Formula  Symmetry  Method  Volume [Å³/atom]
Mg1 P6 Pa2 Sr3  C2/m, No. 12  r2SCAN+rVV10  25.2